Computed values

r2SCAN+D3(BJ) predicts that SbAs3Ag4Se8 [R-3m] (remark: doubtful: the cell and its end members may not have kept one structure) has an energy of mixing from SbAgSe2 and AsAgSe2 in the R-3m structure of 9.090 meV/atom.